Computed values

Q: What does r2SCAN give for CaSr2GeO (#123)?
A: The absorption of a small sphere in water (400 to 700 nm) is 12 μm²/μm³ and the absorption of a small sphere in water (700 to 1350 nm) is 4.3 μm²/μm³.

Task: estimate the HSE06 result for the SnZn2GeAs4(100) surface (#82) (14.4-Å-thick slab).
Answer: surface energy 0.87 J/m2

Task: estimate the r2SCAN+rVV10 result for In2LaSb2 (#63).
Answer: formation energy -0.62 eV/atom

Task: estimate the PBEsol+DMFT result for Fe2Mg2Ge2N (#12) (+0.5% biaxial strain parallel to (010)).
Answer: largest lasting moment of a d shell in the paramagnet 0.319 μB, largest instantaneous moment of a d shell 1.802 μB and mass enhancement of the quasiparticles 1.400

Q: What does a dielectric-dependent hybrid + SOC give for KNbO3/KTa0.5Nb0.5O3 on SrTiO3(001) (remark: this method failed a lab check: barrier for electrons)?
A: The electron barrier from the first layer into the second is 0.303 eV.

Task: estimate the MACE-MPA-0 (machine-learned potential) result for SnCoAg2S4 (#82) (+0.5% biaxial strain parallel to (001)).
Answer: volume 22.9 Å³/atom

Q: What does r2SCAN+rVV10 give for BiInMg (#216)?
A: The theoretical band gap with spin-orbit coupling is 0.00 eV.

Q: What does r2SCAN give for Al3Sc2Y (#123)?
A: The reflectance (450 nm) is 54 %, the reflectance (550 nm) is 61 %, the reflectance (633 nm) is 60 % and the reflectance (650 nm) is 61 %.

Task: estimate the optB88-vdW result for Nb substituting for Ti in TiTaWAl (F-43m) (1 in 8) (remark: doubtful: it includes the strain energy of another functional's geometry).
Answer: substitution energy 0.71 eV

Task: estimate the HSE06 result for v(Si)–F(O) in zircon-type HfSiO4 (remark: the host may rearrange around F_O–v_Si(0); F_O–v_Si can rearrange into a lower defect).
Answer: metastable transition level above valence band (0/-1) 3.06 eV and metastable transition level below conduction band (0/-1) 4.18 eV

Task: estimate the r2SCAN result for V3Cr2TlS8 (#8).
Answer: electron mass (along b) 8.0 m_e, electron mass (at 7° from a) 19 m_e and electron mass (at 7° from the normal to the ab plane) 46 m_e

Task: estimate the r2SCAN+U shifted to the HSE06 gap result for Na2CoHfF8 (Cmmm).
Answer: refractive index at 589 nm (along a) 1.46, refractive index at 589 nm (along b) 1.43 and refractive index at 589 nm (along c) 1.46

Q: What does r2SCAN shifted to the HSE06 gap give for TaKSi3O9 (#188)?
A: The refractive index at 589 nm (across c) is 1.66 and the refractive index at 589 nm (along c) is 1.69.

Q: What does r2SCAN give for Zn6Au2Cu (#12) (remark: metallic, and in good metals electrons carry most of the heat)?
A: The bulk over shear modulus is 3.36, the longitudinal sound speed is 3.95 km/s, the transverse sound speed is 1.82 km/s, the mean sound speed is 2.06 km/s, the Debye temperature is 252 K and the minimum lattice thermal conductivity is 0.72 W/(m K).

Q: What does r2SCAN+rVV10 give for ScYCa2Te4 (#10)?
A: The colour CIELAB (L*) is 45, the colour CIELAB (a*) is -1, the colour CIELAB (b*) is -15 and the colour CIELAB (C*) is 16.

Task: estimate the r2SCAN+U+rVV10 result for InNiTlCl6 (#149).
Answer: field gradient Vzz (Tl) -6.82 ×10²¹ V/m², field gradient's asymmetry (Tl) 0.00, field gradient Vzz (Ni) 0.24 ×10²¹ V/m², field gradient's asymmetry (Ni) 0.00, quadrupole coupling size (Ni) 0.942 MHz and highest NQR line (Ni) 0.471 MHz

Q: What does r2SCAN give for VTi4CN4 (#160)?
A: The density is 5.47 g/cm³, the cohesive energy is 6.66 eV/atom and the states at Fermi level is 0.419 per eV per atom.

Task: estimate the PBEsol result for NiTi2 (#139) (remark: without LO-TO splitting).
Answer: highest zone-center phonon frequency 327 cm-1

Task: estimate the r2SCAN+rVV10 result for HfZrW2Se2Te6 (Pm).
Answer: theoretical band gap 0.00 eV

Q: What does r2SCAN give for PtRu3Lu2 (#166)?
A: The density of states within about 0.2 eV of the Fermi level is 0.634 states/eV per atom, the shear modulus (Hill average) is 70.99 GPa, the Young's modulus (Hill average) is 189.6 GPa, the elastic constant C11 is 294.5 GPa, the elastic constant C12 is 182.5 GPa and the elastic constant C13 is 119.2 GPa.

Task: estimate the r2SCAN+rVV10 with HSE06 band edges result for P63/m Ti3Se4(10-10) on Cmc21 Si2N2O(110) (remark: this method failed a lab check: a barrier's change between two metals on one substrate).
Answer: electron barrier 3.81 eV and hole barrier 2.84 eV

Task: estimate the LDA result for AlZrHf (#194).
Answer: volume 19.1 Å³/atom

Q: What does r2SCAN give for Ir3W2V (#47)?
A: The states at Fermi level with spin-orbit coupling is 0.59 per eV per atom and the cohesive energy with spin-orbit coupling is 6.87 eV/atom.

Q: What does r2SCAN give for MgFe6Ge6 (P6/mmm)?
A: The highest mode slope is 5.9 cm-1/GPa, the highest mode Gruneisen parameter is 2.34, the least Gruneisen parameter of modes from 50 cm-1 is 0.87 and the bulk modulus is 126 GPa.

Task: estimate the a dielectric-dependent hybrid + SOC result for Ba0.5Pb0.5SnO3/SrZr0.75Ti0.25O3 on BaTiO3(001) (remark: this method failed a lab check: barrier for electrons).
Answer: electron barrier from the first layer into the second 1.16 eV

Q: What does r2SCAN give for Li2BrCl (#115)?
A: The r2SCAN gap without the coupling is 5.86 eV.

Task: estimate the r2SCAN+U result for PdCoAgO4 (#74).
Answer: vibrational free energy (50 K) 71 meV/atom, vibrational free energy (100 K) 69 meV/atom, vibrational free energy (200 K) 61 meV/atom, vibrational free energy (298 K) 46 meV/atom, vibrational free energy (600 K) -35 meV/atom and vibrational free energy (1000 K) -198 meV/atom

Q: What does r2SCAN give for Gd2WO6 (C2/c)?
A: The electron mass (at 12° from c) is 2.9 m_e, the electron mass (at 12° from the normal to the bc plane) is 9.7 m_e and the electron mass (along b) is 18 m_e.

Task: estimate the r2SCAN result for AlTa2Zr (#99).
Answer: unscreened plasma energy of free electrons 4.15 eV, least unscreened plasma energy over polarisations 3.38 eV, lowest plasmon 18.92 eV, sunlight absorbed by an opaque piece 42 %, daylight through a 10 nm film 17 % and width of hyperbolic range 0.00 eV

Q: What does r2SCAN+rVV10 give for SnCs2As2 (#72)?
A: The field gradient Vzz (Cs) is 7.24 ×10²¹ V/m², the field gradient's asymmetry (Cs) is 0.80, the quadrupole coupling size (Cs) is 0.600 MHz, the highest NQR line (Cs) is 0.120 MHz, the field gradient Vzz (Sn) is -0.70 ×10²¹ V/m² and the field gradient's asymmetry (Sn) is 0.45.

Task: estimate the r2SCAN result for Pt3Mn2Ta (#123).
Answer: resistivity times mean free path along worst axis 42.4 ×10⁻¹⁶ Ω m²

Task: estimate the r2SCAN+rVV10 with HSE06 band edges result for R-3m NaInS2(10-14) on Fm-3m BaTe(100).
Answer: valence offset (film less substrate) -1.19 eV and conduction offset (film less substrate) -0.431 eV